Computed values

r2SCAN run on BSO₄F (R3) finished: density = 2.41 g/cm³, energy above competing phases = -4 meV/atom, cohesive energy = 4.92 eV/atom
r2SCAN run on MnSb₂S₄ (Pnma), T = 300 K finished: median speed (heat carriers along the best direction) = 1.6 km/s, median lifetime (heat carriers along the best direction) = 6.3 ps
r2SCAN+rVV10 with HSE06 band edges run on Rb2Mg5As4 (Cmcm), Rb vacancy, in the growth that favours it most (remark: further charges may be stable) finished: formation energy with Fermi level at valence band top (charge 0) = 1.40 eV, formation energy with Fermi level at valence band top (charge -1) = 1.67 eV
r2SCAN run on Pt₂Mg₃Ag₃ (R3̄m), superlattice with a 2 + 2 repeat finished: volume = 16.8 Å³/atom